First-principles data

MgAs2 in I4_122, point defect O_As, Δμ at the growth limit of lowest defect ΔHf
functional: r2SCAN with HSE06 band edges
formation energy in the +1 charge state with the Fermi level at the valence band maximum: 3.27 eV
formation energy in the 0 charge state with the Fermi level at the valence band maximum: 3.71 eV
formation energy in the -1 charge state with the Fermi level at the valence band maximum: 4.42 eV

Ba3GaO4F in I4/mcm
functional: r²SCAN
high-frequency dielectric constant: 3.63
ε_ion: 19.4
index of refraction (n): 1.90
refractive index anisotropy (Δn): 0.007
sub-bandgap reflectance: 0.097
clamped-ion polarisability: 17.1 Å³ per formula unit

amorphous FeHfB (atomic ratio Fe:Hf:B = 78:8:14)
functional: r²SCAN
remark: a learned potential made the glass
mass density: 8.40 g cm⁻³

LaPdSb in P6_3/mmc
functional: r2SCAN+rVV10
ρ × λ (worst axis): 400 ×10⁻¹⁶ Ω m²

amorphous SiN0.562 (2.818 g/cc)
functional: r2SCAN+rVV10
remark: a learned potential made the glass; this method failed its lab check; its conductivities tend to be low
vibrational thermal conductivity at 600 K in the Allen–Feldman model: 1.16 W/m·K

Sc5Mg2Rh2Pt in P4/mbm
functional: r²SCAN
ρ × λ (worst axis): 25.6 ×10⁻¹⁶ Ω m²

phi-AgIn2 in I4/mcm, point defect Pt_Ag, site fraction 1/8
functional: PET-OMat-S (machine-learned potential)
ΔE_sub: -1.01 eV

Mn2RhSi in I-4m2
functional: r²SCAN
avg. Bader charge (Mn): 0.58 e
avg. Bader charge (Rh): -0.96 e
avg. Bader charge (Si): -0.20 e

C2H7N in P2_1/c
functional: r2SCAN+rVV10
formation energy per atom: -0.21 eV per atom

ScZnGaSi in Pmmm
functional: r²SCAN
V/N: 16.0 Å³/atom

body-centered cubic sodium
functional: LAK
c11: 8.7 GPa
expt.: C11 = 7.3 GPa (cubic, single crystal, 298 K, adiabatic)

LiCdPO4 in Pna2_1
functional: r²SCAN
B0: 78 GPa